Simulation summary

Tl2FePu3O12 (C2/m, no. 12) was studied in r2SCAN, where its net magnetization equals 0.38 T.
Within r2SCAN, K2SrHgF8 (P2/m, no. 10) is found to have a hull distance of 71 meV atom⁻¹, a cohesion energy of 3.41 eV per atom, a theoretical density of 4.34 g/cm³ and a formation enthalpy with spin-orbit coupling of -2.498 eV per atom.
LaCoPdP2 (P4/nmm, no. 129) was studied in r2SCAN, where its bulk modulus B equals 145 GPa.
zincblende GaN (no spin) was studied in r2SCAN+rVV10, where its computed min. direct gap equals 2.13 eV. As measured, GaN (zincblende, F-43m) has a band gap of 3.3 eV (extrapolated to 0 K).
Within r2SCAN+rVV10, P63/m Ti3Se4(10-10) on P6/mmm Li3N(10-10) (remark: this method failed a lab check: work of separation) is found to have a work of separation per unit area of 1.88 J/m².
Interstitial S diffusion in SiC (P63mc, no. 186) (4H, net charge 0) was studied in r2SCAN, where its barrier to migration along the (0 0 1) plane equals 1.32 eV and its upper-bound estimate of the three-dimensional migration energy barrier equals 1.78 eV.
The (111) face of Na2Sn2Se3 (I213, no. 199) was studied in r2SCAN+rVV10 (remark: may be polar), where its surface formation energy equals 0.45 J/m².
Within r2SCAN+rVV10, SrCuAsF7 (P21/c, no. 14) is found to have a maximum local magnetic moment of 0.76 μ_B, a net magnetization of 0.00 T and a FM stabilisation energy against the most favourable competing order of -1 meV per magnetic atom.